Calculated properties

We ran DFT-r2SCAN on Fe₂Se₃S(0 0 1) surface in Pm (Se termination above Fe and S, from the bulk band edges) and found that its surface electron affinity (EA) is 4.3 eV. We ran DFT-r2SCAN on Al₄PAs₂Sb in P4̄2m and found that its minimum optical phonon frequency ω_min at the Γ point (imaginary modes negative) is 92.96 1/cm, its direction-averaged lattice contribution to the thermal conductivity at 300 K is 45.52 W m-1 K-1, its κL perpendicular to c at 300 K is 44.60 W m-1 K-1, its lattice thermal conductivity in the c direction at 300 K is 47.34 W m-1 K-1 and its orientation-averaged phonon thermal conductivity at 300 K for isotopically pure material is 46.66 W m-1 K-1. We ran r2SCAN+rVV10 on C10H8Br2CdCl2N2 in P21/c and found that its E above hull is 303 meV per atom, its E_coh is 4.65 eV per atom and its theoretical density is 2.58 g/cm³. When NiFe₄Ti₅ in P4/mmm is calculated with DFT-r2SCAN, the Ti 3d electron count per atom (filled states) is 2.9, the occupied Ti 3d band center relative to the Fermi level is -2.24 eV, the Fe 3d electron count per atom (filled states) is 6.9, the occupied Fe 3d band center relative to the Fermi level is -1.94 eV, the Ni 3d electron count per atom (filled states) is 8.8 and the occupied Ni 3d band center relative to the Fermi level is -2.62 eV.